{"formula": "orthorhombic SrZnO2(001) deposited on CaFe2O4-type SrY2O4(100), fit 2", "xc": "r2SCAN+rVV10 with HSE06 band edges", "VBO (film − the substrate) [eV]": -0.0695, "CBO (film − the substrate) [eV]": -1.52}
{"formula": "orthorhombic Ca2Sn(101) deposited on tetragonal CsAgO(100)", "xc": "r2SCAN+rVV10 with HSE06 band edges", "VBO (film − the substrate) [eV]": 2.90, "CBO (film − the substrate) [eV]": 0.54}